Formula; Space group; Method; Result; measured
monoclinic Hg2CuF8; C2/m; r²SCAN; "energy above hull 26 meV/atom; cohesive energy 2.56 eV/atom; states at Fermi level 0.19 per eV per atom; unenhanced Sommerfeld coefficient 4.8 mJ/(mol K²); density 7.19 g/cm³; formation energy with spin-orbit coupling -1.478 eV/atom"; -
tetragonal Pt4NiLa2As3; P-4m2; r²SCAN; "energy above hull 105 meV/atom; cohesive energy 5.31 eV/atom; states at Fermi level 0.63 per eV per atom; unenhanced Sommerfeld coefficient 14.9 mJ/(mol K²); density 11.64 g/cm³; formation energy with spin-orbit coupling -0.910 eV/atom"; -
tetragonal Cu2CaSi2; P4/nmm; r²SCAN; "energy above hull 61 meV/atom; cohesive energy 4.21 eV/atom; states at Fermi level 0.33 per eV per atom; unenhanced Sommerfeld coefficient 3.90 mJ/(mol K²); density 4.65 g/cm³"; -
CaLa5Ir4; C2/m; r²SCAN; "energy above hull 36 meV/atom; cohesive energy 5.69 eV/atom; states at Fermi level 0.46 per eV per atom; unenhanced Sommerfeld coefficient 10.7 mJ/(mol K²); density 9.34 g/cm³; formation energy with spin-orbit coupling -0.634 eV/atom"; -
Nb5Te8; P312; r²SCAN+rVV10; "energy above hull 20 meV/atom; cohesive energy 4.68 eV/atom; states at Fermi level 0.31 per eV per atom; unenhanced Sommerfeld coefficient 9.4 mJ/(mol K²); density 7.35 g/cm³; formation energy with spin-orbit coupling -0.528 eV/atom"; -
Ba3ScTe5; P63/mcm; r²SCAN+rVV10; "energy above hull 0.0 meV/atom; cohesive energy 4.43 eV/atom; states at Fermi level 0.15 per eV per atom; unenhanced Sommerfeld coefficient 3.06 mJ/(mol K²); density 5.90 g/cm³; formation energy with spin-orbit coupling -1.823 eV/atom"; -
hexagonal AuZr4C2Sb; P-6m2; r²SCAN; "energy above hull 64 meV/atom; cohesive energy 6.32 eV/atom; states at Fermi level 0.64 per eV per atom; unenhanced Sommerfeld coefficient 12.00 mJ/(mol K²); density 8.40 g/cm³; formation energy with spin-orbit coupling -0.835 eV/atom"; -
monoclinic ordered Sc3In0.5Al1.5; P2_1/m; r²SCAN; "energy above hull 48 meV/atom; cohesive energy 4.13 eV/atom; states at Fermi level 0.71 per eV per atom; unenhanced Sommerfeld coefficient 8.40 mJ/(mol K²); density 3.68 g/cm³"; -
tetragonal InZn3Ti4; P4/mmm; r²SCAN; "energy above hull 0.0 meV/atom; cohesive energy 3.47 eV/atom; states at Fermi level 0.35 per eV per atom; unenhanced Sommerfeld coefficient 6.48 mJ/(mol K²); density 6.38 g/cm³"; -
tetragonal Pt2Hf2Sc; P4/mbm; r²SCAN; "energy above hull 105 meV/atom; cohesive energy 6.61 eV/atom; states at Fermi level 0.77 per eV per atom; unenhanced Sommerfeld coefficient 9.15 mJ/(mol K²); density 13.5 g/cm³; formation energy with spin-orbit coupling -0.987 eV/atom"; -
monoclinic Cu5Si (pentacopper silicide); Cm; r²SCAN; "energy above hull 53 meV/atom; cohesive energy 4.04 eV/atom; states at Fermi level 0.30 per eV per atom; unenhanced Sommerfeld coefficient 4.20 mJ/(mol K²); density 8.26 g/cm³"; Cu5Si (cubic, P4332): density 7.9 g/cm³
PdAu2Te4; Imma; r²SCAN+rVV10; "energy above hull 108 meV/atom; cohesive energy 3.24 eV/atom; states at Fermi level 0.52 per eV per atom; unenhanced Sommerfeld coefficient 8.54 mJ/(mol K²); density 8.83 g/cm³; formation energy with spin-orbit coupling -0.089 eV/atom"; -